At the PBE level, hexagonal lithium perrhenate in P6₄22 shows a unit-cell volume (Z = 3) of 380.5 Å³. At the r²SCAN level, rhombohedral Hg₂Zn₃S₅ in R3m shows a unit-cell volume (hexagonal axes) of 659.2 Å³ and a number of formula units Z of 3. At the PBE level, monoclinic Ni₃Sn₂Sb₂ in C2/m shows a unit-cell volume (Z = 2) of 260.9 Å³ and a volume per atom of 18.64 Å³. According to r²SCAN, orthorhombic Zr₃SnO in Cmcm has a unit-cell volume (20 atoms) of 364.4 Å³. At the PBEsol level, β-cobalt shows a unit-cell volume of 41.46 Å³ and a number of atoms in the cell of 4. At the LDA level, monoclinic BaO₄ in P2/m shows a unit-cell volume (5 atoms) of 71.18 Å³. At the r²SCAN level, trigonal Au₂PdInSb in P3m1 shows a unit-cell volume of 108.5 Å³, a number of atoms in the cell of 5 and a volume per atom of 21.70 Å³. At the HSE06 level, tetragonal HfTaSi in P4/nmm shows a unit-cell volume of 106.6 Å³ and a number of atoms in the cell of 6. According to vdW-DF2, monoclinic Hg₂Zn₃SeS₂Te₂ in Cm has a unit-cell volume of 591.1 Å³, a number of atoms in the cell of 20 and a volume per atom of 29.55 Å³. According to r²SCAN+rVV10, TiMoAl2 in P4/mmm has a unit-cell volume (Z = 1) of 61.92 Å³. At the optPBE-vdW level, La4Lu2IrTe2 in Amm2 shows a unit-cell volume (18 atoms) of 532.2 Å³. According to PET-MAD-S 1.6 (machine-learned potential), orthorhombic FrAuS in Cmcm (remark: doubtful: it relaxed to a cell whose proportions differ from the given one's by over 8%) has a unit-cell volume of 430.0 Å³ and a number of atoms in the cell of 12. At the r²SCAN level, cubic Ag₃Ga in Pm-3m shows a unit-cell volume (4 atoms) of 67.79 Å³. According to r²SCAN+rVV10, InV2O6 in C2/m has a unit-cell volume (Z = 2) of 203.4 Å³ and a volume per atom of 11.30 Å³. According to revPBE+D3(BJ), Cd2ZnSeTe2 in P3m1 has a unit-cell volume (6 atoms) of 178.8 Å³ and a volume per atom of 29.80 Å³. According to AM05, cubic barium oxide in F-43m has a unit-cell volume (8 atoms) of 205.7 Å³.